First-principles data

At the r²SCAN level, DyMo2Fe10 (Immm, no. 71) shows a formation energy of 0.1 eV/atom.
At the r²SCAN level, La31V (P4/mmm, no. 123) shows a formation energy of 0.0 eV/atom.
At the r²SCAN level, EuCo4P3 (P4/mmm) shows a formation energy of -0.8 eV/atom.
According to LDA, CaMgZn2Se4 (Imm2, no. 44) (remark: doubtful: it includes the strain energy of another functional's geometry) has a formation energy of -1.0 eV/atom.